First-principles data

O on the S site (O_S) in Ge₂P₂S₆ (Pc) (site 2a at 0.2 0.07 0.34) was studied in DFT-HSE06, where its transition level above valence band (+2/0) equals 0.51 eV, its transition level below conduction band (+2/0) equals 2.38 eV, its transition level above valence band (0/-2) equals 2.30 eV and its transition level below conduction band (0/-2) equals 0.59 eV.